First-principles data

BaMgSbAs (I4/mmm), species: O2; r2SCAN+rVV10; −ΔE$_{rxn}$ for O$_2$ uptake 9.37 eV per molecule; first-step gravimetric O$_2$ capacity 4.5 %
BaNd$_2$ZnS$_5$ (I4/mcm, no. 140); r2SCAN (remark: the crystal is unstable); −ΔE$_{rxn}$ for O$_2$ uptake 5.13 eV per molecule
LiTcN$_2$ (P6$_3$/mmc, no. 194); r2SCAN; −ΔE$_{rxn}$ for O$_2$ uptake 5.11 eV per molecule; first-step gravimetric O$_2$ capacity 18.1 %